evGW0@r2SCAN gives La2Bi2O4IBr3 (space group I4mm, tetragonal) a strong optical absorption onset E_onset at 10 μm⁻¹ of 5.011 eV, a reflectivity at 589 nm of 14.74 %, a n(589 nm) of 2.246, a 589 nm extinction coefficient of 0.000, a n(193 nm) of 3.059 and a 193 nm extinction coefficient of 1.222. r2SCAN predicts that Fe5CoIr6 (space group C2/m, monoclinic) has a plasma energy ħω_p of 4.54 eV, an rms electron group velocity at EF of 4.30 ×10⁵ m/s, a resistivity–mean free path product (ρλ) of 11.1 ×10⁻¹⁶ Ω m², a minimum plasma frequency of 4.14 eV, a maximum plasma energy ħω_p of 5.21 eV and a best-axis ρλ of 8.70 ×10⁻¹⁶ Ω m². r2SCAN predicts that Sc2AuAl (space group P4/mmm, tetragonal) has a density of states at the Fermi energy including spin-orbit interaction of 0.51 per eV per atom. r2SCAN and HSE06 gives BaAg(CO3)2 (space group C2/c, monoclinic) a frequency of the strongest IR mode of 1274 cm-1, an intensity of the strongest IR band of 3731 km/mol, a total infrared absorption intensity of 9462 km/mol and a wavenumber of the highest-lying longitudinal polar phonon of 1549 cm-1. r2SCAN predicts that Ba2MgAu3Ge4 (space group P-4m2) has a n(Ge 4p) per atom summed over filled states of 3.4 and a centre of gravity of the occupied Ge 4p states with respect to the Fermi energy of -2.59 eV. r2SCAN gives ZrMoCr (space group Imma, orthorhombic) a K0 of 148 GPa. r2SCAN+U gives CeBi2MnO6 (space group R3, rhombohedral) an effective density of states in the valence band at 300 K of 4.6e+20 cm⁻³, a VB1–VB2 splitting in the spin channel of the VBM of 0.00 eV and an energy separation between the spin-up and spin-down valence-band maxima of 0.87 eV. r2SCAN shifted to the HSE06 gap predicts that K2Cr2GeS6 (space group C2/m, monoclinic) has a RI (λ = 589 nm, ⊥ ab plane) of 2.40, an index of refraction for b-polarized light (589 nm) of 2.94 and a real part of the refractive index for E ∥ a at 589 nm of 2.96.